formula	space group	functional	result
ZnSc4Se2S	P2/m, #10	r2SCAN	interband part of Im ε(ω) at a photon energy of 3 eV 5.8; interband part of Im ε(ω) at a photon energy of 5 eV 6.4
BaW2P2	I4/mmm, #139	r2SCAN	interband part of Im ε(ω) at a photon energy of 0.5 eV 20; interband part of Im ε(ω) at a photon energy of 0.75 eV 14; interband part of Im ε(ω) at a photon energy of 1 eV 9.1; interband part of Im ε(ω) at a photon energy of 1.25 eV 9.0; interband part of Im ε(ω) at a photon energy of 1.5 eV 11; interband part of Im ε(ω) at a photon energy of 2 eV 15